[PBEsol+DMFT] GaTiO (space group P4/nmm): electronic heat capacity coefficient γ = 4.560 mJ/(mol K²)
[PBEsol+DMFT] chromium diboride (CrB2) (space group R-3m), biaxial ε∥ = +1.2%, (10-10) plane: electronic heat capacity coefficient γ = 3.624 mJ/(mol K²) [experimental value: unstrained CrB2 (P6/mmm): Sommerfeld coefficient 13.59 mJ/(mol K²)]
[PBEsol+DMFT] Pd3Sn (space group Fm-3m): electronic heat capacity coefficient γ = 3.508 mJ/(mol K²)
[PBEsol+DMFT] CoTeI (space group Pmmn): electronic heat capacity coefficient γ = 3.651 mJ/(mol K²)
[PBEsol+DMFT] CoRu (space group P-3m1): electronic heat capacity coefficient γ = 29.92 mJ/(mol K²)
[PBEsol+DMFT] Fe2IrAl3 (space group P4/mmm), (1 1 0) surface, t_film = 8.2 Å: electronic heat capacity coefficient γ = 79.32 mJ/(mol K²)
[PBEsol+DMFT] MgTi3Pt4 (space group R-3m): electronic heat capacity coefficient γ = 17.136 mJ/(mol K²)
[PBEsol+DMFT] Ni3Cd (space group Pmm2): electronic heat capacity coefficient γ = 35.012 mJ/(mol K²)